Simulation summary

Crystal, Space group, Functional, Density of states at the Fermi level with spin-orbit coupling [per eV per atom], Cohesive energy per atom with spin-orbit coupling (SOC) [eV atom⁻¹]
tetragonal Nb2Pt9Zn, P4/mmm, r2SCAN, 0.21, 5.64